Computed values

Tc3Pt (P63/mmc), slab: large
functional: RPBE
remark: −0.42 eV on another face
N adsorption energy (RPBE): -1.14 eV

Ba4Zn2O (P4/mmm, no. 123), (0 0 1) surface plane
functional: RPBE
N adsorption energy (RPBE): -0.25 eV